{"formula": "Ga3AuHf2", "sg": "#8", "xc": "r²SCAN", "cell volume V [Å³]": 209.6, "number of atoms in the cell": 12}
{"formula": "rock-salt magnesium sulfide", "xc": "PET-OMAD-S (machine-learned potential)", "cell volume V (Z = 4) [Å³]": 138.8}